{"formula": "Pd3 Se1", "sg": "I-4", "xc": "PET-OMAD-S (machine-learned potential)", "volume of the unit cell [Å³]": 493.3, "number of formula units Z": 8, "volume per atom [Å³]": 15.41}
{"formula": "As4 Ga1 In3", "sg": "R3m", "xc": "DFT (LDA)", "volume of the unit cell (hexagonal axes) [Å³]": 627.5, "number of atoms in the cell": 24}
{"formula": "Hg1 K2 Te1", "sg": "Fm-3m", "xc": "DFT-PBEsol", "volume of the unit cell (16 atoms) [Å³]": 547.0}
{"formula": "W5Si2B", "sg": "I4/mcm", "xc": "DFT-r2SCAN", "volume of the unit cell (32 atoms) [Å³]": 432.3}
{"formula": "rock-salt InAs", "sg": "Fm-3m", "xc": "DFT-PBE", "volume of the unit cell (Z = 4) [Å³]": 189.0}
{"formula": "Cu1 Mn1 Zr6", "sg": "Cmmm", "xc": "PET-OMat-S (machine-learned potential)", "volume of the unit cell (Z = 2) [Å³]": 319.4, "volume per atom [Å³]": 19.97}
{"formula": "Pt1 Si1 Ti1", "sg": "Pnma", "xc": "PET-OMat-S+D3(BJ) (machine-learned potential)", "volume of the unit cell (12 atoms) [Å³]": 173.0, "volume per atom [Å³]": 14.42}
{"formula": "Au1 Br1 Cl1 I1 Na4", "sg": "P2/m", "xc": "SevenNet-l3i5 (machine-learned potential)", "volume of the unit cell [Å³]": 226.0, "number of formula units Z": 1}